DFT results

With SevenNet-l3i5+D3(BJ) (machine-learned potential), we obtain for Zn3SiS2F6 (P-3m1) a cell volume (12 atoms) of 199.4 Å³.

Calculations on Ba2OS (R-3m, No. 166) with DFT-LDA yield a unit cell volume (hexagonal axes, 12 atoms) of 300.9 Å³ and a volume per atom of 25.08 Å³.

With r²SCAN, we obtain for Nb2Ru2Zn (Cmcm) a cell volume V (20 atoms) of 305.6 Å³.

With GGA-PBE, we obtain for Zn9Au4V (C2/m, No. 12) a unit cell volume (Z = 2) of 456.1 Å³ and a volume per atom of 16.29 Å³.

Calculations on MgCuZn (Imma) with r²SCAN yield a volume of the unit cell (Z = 4) of 178.0 Å³.

With GGA-PBEsol, we obtain for Ni2Rh3InCo10 (Pm, No. 6) a conventional cell volume (Z = 1) of 188.6 Å³ and a volume per atom of 11.79 Å³.

Calculations on gallium(III) antimonide (GaSb) with MACE-MPA-0 (machine-learned potential) yield a unit-cell volume of 238.7 Å³, a number of atoms in the cell of 8 and a volume per atom of 29.84 Å³.

Calculations on CoPtOSe (R3m, No. 160) with PET-MAD-S 1.6 (machine-learned potential) yield a conventional cell volume (hexagonal axes, Z = 3) of 163.7 Å³.

Calculations on BaNb2O6 (Pbam) with r²SCAN yield a cell volume V of 250.1 Å³, a number of formula units Z of 2 and a volume per atom of 13.89 Å³.

With SevenNet-l3i5 (machine-learned potential), we obtain for Zr3Sr2BaO9 (P4/mmm, No. 123) a volume of the unit cell of 224.9 Å³ and a number of atoms in the cell of 15.

With r²SCAN+rVV10, we obtain for C4H8Li2N8O10 (P-1, No. 2) a cell volume V of 291.2 Å³ and a number of atoms in the cell of 32.

With GGA-PBEsol, we obtain for HgAu2SiS3Se (Cm, No. 8) (remark: doubtful) a unit cell volume (Z = 2) of 355.0 Å³ and a volume per atom of 22.19 Å³.